| Compound | Symmetry | Functional | Result |
|---|---|---|---|
| hexagonal O₉S₃Sc₂ | P6₃/m, no. 176 | r²SCAN | distance between the nearest sulfur and oxygen atoms 1.52 Å; distance between the nearest scandium and oxygen atoms 2.02 Å |
| Fr2NaMnAs2 | Ibam | r2SCAN+rVV10 | distance between the nearest manganese and arsenic atoms 2.54 Å; distance between the nearest sodium and arsenic atoms 2.96 Å; distance between the nearest francium and arsenic atoms 3.68 Å |
| Cs2Ga2Sb2O7 | P-3m1 | r²SCAN | distance between the nearest gallium and oxygen atoms 1.78 Å; distance between the nearest antimony and oxygen atoms 1.96 Å; distance between the nearest cesium and oxygen atoms 3.15 Å |
| La2AgAu | Pmc21 | r²SCAN | distance between the nearest silver and gold atoms 3.02 Å; distance between the nearest lanthanum and gold atoms 3.15 Å; distance between the nearest lanthanum and silver atoms 3.19 Å |
| monoclinic O₉P₃V | Cc, no. 9 | r2SCAN+U | distance between the nearest phosphorus and oxygen atoms 1.48 Å; distance between the nearest vanadium and oxygen atoms 1.99 Å |
| tetragonal Ta₅W₄ | I4/mmm, no. 139 | r²SCAN | shortest W–W bond length 2.75 Å; distance between the nearest tantalum and tungsten atoms 2.77 Å |
| monoclinic Cr₂Fe₃O₁₂Si₃ | Cc, no. 9 | r2SCAN+U | distance between the nearest silicon and oxygen atoms 1.64 Å; distance between the nearest chromium and oxygen atoms 1.96 Å; distance between the nearest iron and oxygen atoms 2.21 Å |
| hexagonal NiSc₆Te₂ | P6̄2m, no. 189 | r²SCAN | distance between the nearest scandium and nickel atoms 2.62 Å; distance between the nearest scandium and tellurium atoms 3.03 Å |
| monoclinic Ag₃Br₇Tc | Cm, no. 8 | r2SCAN+rVV10 | distance between the nearest technetium and bromine atoms 2.48 Å; distance between the nearest silver and bromine atoms 2.61 Å |
| orthorhombic PoS₂Sc₂ | Immm, no. 71 | r2SCAN+rVV10 | distance between the nearest scandium and sulfur atoms 2.56 Å; distance between the nearest scandium and polonium atoms 2.97 Å |
| monoclinic GaIn₂Se₆Sn | C2/c, no. 15 | r2SCAN+rVV10 | distance between the nearest gallium and selenium atoms 2.43 Å; distance between the nearest indium and selenium atoms 2.60 Å; distance between the nearest tin and selenium atoms 2.84 Å |
| orthorhombic Ge₃Sr₃Zn₂ | Cmcm, no. 63 | r²SCAN | distance between the nearest zinc and germanium atoms 2.64 Å; shortest Ge–Ge bond length 2.65 Å; distance between the nearest strontium and germanium atoms 3.17 Å; distance between the nearest strontium and zinc atoms 3.18 Å |
| orthorhombic S₅U₂Zr | Pnma, no. 62 | r²SCAN | distance between the nearest zirconium and sulfur atoms 2.54 Å; distance between the nearest uranium and sulfur atoms 2.85 Å |
| triclinic FrNp₂O₆ | P1̄, no. 2 | r²SCAN | distance between the nearest neptunium and oxygen atoms 1.93 Å; distance between the nearest francium and oxygen atoms 3.44 Å |
| FeNi3Ir2 | P-1 | r²SCAN | distance between the nearest iron and nickel atoms 2.53 Å; shortest Ni–Ni bond length 2.53 Å; distance between the nearest nickel and iridium atoms 2.54 Å |
| monoclinic AgAuZn₂ | Cm, no. 8 | r²SCAN | distance between the nearest gold and zinc atoms 2.69 Å; shortest Zn–Zn bond length 2.70 Å; distance between the nearest silver and zinc atoms 2.72 Å |
| monoclinic Br₆FrMo | C2/c, no. 15 | r2SCAN+U+rVV10 | distance between the nearest molybdenum and bromine atoms 2.50 Å; distance between the nearest francium and bromine atoms 3.71 Å |
| hexagonal ScSe | P6₃/mmc, no. 194 | r²SCAN | distance between the nearest scandium and selenium atoms 2.68 Å |
| cubic CaLaPdPt | F4̄3m, no. 216 | r²SCAN | distance between the nearest calcium and palladium atoms 3.10 Å; distance between the nearest calcium and platinum atoms 3.10 Å; distance between the nearest lanthanum and palladium atoms 3.10 Å |
| orthorhombic Au₃CaPd | Cmcm, no. 63 | r²SCAN | shortest Pd–Pd bond length 2.71 Å; shortest Au–Au bond length 2.73 Å; distance between the nearest calcium and gold atoms 3.00 Å |
| BiAmV2O8 | I-4m2 | r²SCAN | distance between the nearest vanadium and oxygen atoms 1.71 Å; distance between the nearest americium and oxygen atoms 2.39 Å; distance between the nearest bismuth and oxygen atoms 2.39 Å |
| tetragonal Ga₅Mn₂Zr | I4/mmm, no. 139 | r²SCAN | distance between the nearest manganese and gallium atoms 2.58 Å; distance between the nearest zirconium and gallium atoms 2.80 Å |
| monoclinic Ba₂BiCu₂S₅ | C2/m, no. 12 | r²SCAN | distance between the nearest copper and sulfur atoms 2.26 Å; distance between the nearest bismuth and sulfur atoms 2.82 Å; distance between the nearest barium and sulfur atoms 3.14 Å |
| monoclinic AgCaLaSe₃ | P2₁/m, no. 11 | r2SCAN+rVV10 | distance between the nearest silver and selenium atoms 2.66 Å; distance between the nearest lanthanum and selenium atoms 2.99 Å; distance between the nearest calcium and selenium atoms 3.03 Å |